First-principles data

1. Sr2Fe3Sb(PO4)6 [R3, #146]: r2SCAN+U electron mass (in the ab plane) 31 m_e, electron mass (along c) 25 m_e
2. Mg2Pt2Zn3 [C2/m, #12]: r²SCAN plasma frequency 5.66 eV, rms Fermi velocity 9.06 ×10⁵ m/s, resistivity times mean free path 14.5 ×10⁻¹⁶ Ω m², lowest plasma frequency 4.44 eV, highest plasma frequency 6.85 eV, resistivity times mean free path along best axis 10.3 ×10⁻¹⁶ Ω m²
3. Mn2TeS6 [C2/m, #12]: r2SCAN+rVV10 energy above hull 64 meV/atom, cohesive energy 3.57 eV/atom, density 3.84 g/cm³, formation energy with spin-orbit coupling -0.465 eV/atom
4. CaGd2ThAs4 [R-3m, #166], temperature: 300: Boltzmann equation in r2SCAN+rVV10 (remark: without scattering by spins) mean lattice thermal conductivity in r2SCAN with dispersion forces at 300 K 6.9 W/(m K), lattice thermal conductivity in its worst direction at 300 K by the Boltzmann equation in r2SCAN 4.28 W/(m K), ratio of the best direction's lattice thermal conductivity to the worst's at 300 K by the Boltzmann equation in r2SCAN 1.93
5. YOF [P2_1/c, #14], O on the F site (OF): r2SCAN with HSE06 band edges zero phonon line (electron capture at charge 0) 5.31 eV, relaxation energy (electron capture at charge 0) 1.42 eV, mean phonon energy (electron capture at charge 0) 44 meV, lower bound on the Huang Rhys factor (electron capture at charge 0) 32.1, classical barrier to nonradiative capture (electron capture at charge 0) 2.66 eV, emission peak if radiative (electron capture at charge 0) 3.89 eV
6. Na5MnO4 [Pmn2_1, #31]: r2SCAN+U isochoric specific heat at 298 K 0.906 J/(g K)
7. V2SnO6 [P-31m], no spin: RPA@r2SCAN energy relative to the ferromagnetic start 126.2 meV per V atom
8. Sc2Pd9In [P4/mmm, #123]: r²SCAN mean Bader basin volume (Sc) 9.9 Å³, mean Bader basin volume (Pd) 17.2 Å³, mean Bader basin volume (In) 14.7 Å³
9. MnCr2O8 [P-1]: r2SCAN+U bulk modulus 23 GPa
10. RuRh [Pmmn, #59]: r2SCAN+SOC volume 14 Å³/atom
11. Pb2HgS2I2 [C2/m, #12]: DFT-LDA transverse speed of sound in a polycrystal 1.296 km/s, elastic Debye temperature 139.1 K
12. CaY2Se2S2 (001) surface [P2/m, #10], terminated by a half layer of Ca over Se, from the bulk band edges: r2SCAN+rVV10 surface electron affinity 1.9 eV
13. Pd6CuZn2 [Fmmm]: r²SCAN (remark: metallic, and in good metals electrons carry most of the heat) bulk over shear modulus 3.30, longitudinal sound speed 4.68 km/s, transverse sound speed 2.17 km/s, mean sound speed 2.44 km/s, Debye temperature 301 K, minimum lattice thermal conductivity 0.86 W/(m K)
14. Nb(110) (Im-3m)/La2O2S(0001) (P-3m1), lattice match 2: r2SCAN+rVV10 shortest distance across 2.05 Å, interface dipole 2.49 eV
15. Cu(100) (Fm-3m)/AlN(10-10) (P6_3mc), lattice match 2: r2SCAN+rVV10 (remark: this method failed a lab check: work of separation) work of separation 2.18 J/m²
16. Fe(AsF3)2(AsF6)2 [P21/c]: r2SCAN+U+rVV10 site moments (Fe) 3.49 μB